Simulation summary

Task: estimate the r2SCAN+rVV10 result for MgPd3TlSb (space group P3m1).
Answer: total spin moment 0.00 μB/formula unit

Task: estimate the r2SCAN meta-GGA result for BaThO3 (space group Cmcm, no. 63).
Answer: total spin moment 0.00 μB per formula unit

Q: What does DFT (PBEsol) give for MgInFeCl6 (space group P312, no. 149) (remark: another spin order may be lower)?
A: The net moment is 3.85 μB/formula unit.

Task: estimate the DFT (PBE) result for WCrO6 (space group P4/mmm, no. 123).
Answer: net magnetic moment 0.00 μB per formula unit

Task: estimate the r2SCAN+U result for NaGeWO5 (space group C2/c, no. 15).
Answer: magnetic moment 0.00 μB per formula unit

Task: estimate the r2SCAN meta-GGA result for TlBiCr2O6 (space group Pmm2, no. 25) (remark: another spin order may be lower).
Answer: net moment per formula unit 4.0 μB

Q: What does r2SCAN meta-GGA give for PdRu2O4 (space group P1, no. 1)?
A: The magnetic moment per formula unit is 0.00 μB.

Task: estimate the revPBE result for CuCr2S4 (space group Fd-3m, no. 227).
Answer: magnetic moment 5.05 μB per formula unit